Calculated properties

We ran r²SCAN on cubic Ti₃VC₃N (space group Pm3̄m, cubic) and found that its unit cell volume (Z = 1) is 76.96 Å³ and its volume per atom is 9.620 Å³.
When orthorhombic La₄SbSeS₂ (space group Pmmm, orthorhombic) is calculated with r²SCAN, the conventional cell volume is 230.6 Å³ and the number of atoms in the cell is 8.
When Ge2SiN4 (space group P21/m) is calculated with PET-MAD-S 1.6 (machine-learned potential), the cell volume V is 162.8 Å³ and the number of formula units Z is 2.
When Y4BS3 (space group Pm-3m) is calculated with r²SCAN, the unit cell volume (Z = 1) is 165.3 Å³.
We ran HSE06 on tetragonal BaTiO₃ and found that its unit cell volume is 64.42 Å³, its number of formula units Z is 1 and its volume per atom is 12.88 Å³.
We ran r²SCAN on trigonal MgBe₂P₂ (space group P3̄m1, trigonal) and found that its unit cell volume is 71.35 Å³ and its number of formula units Z is 1.
When tetragonal Ba₃PdSc₂O₇ (space group P4/mmm, tetragonal) is calculated with r²SCAN, the conventional cell volume is 204.1 Å³, the number of formula units Z is 1 and the volume per atom is 15.70 Å³.
We ran HSE06 on cubic BaAgH₃ (space group Pm3̄m, cubic) and found that its volume of the unit cell (5 atoms) is 69.85 Å³.